When La₃NiGa₁₀ (space group #71) (spin-orbit: if heavy) is calculated with linear response in r2SCAN, the electron-phonon coupling strength from r²SCAN with any correction for spin-orbit interaction is 0.33.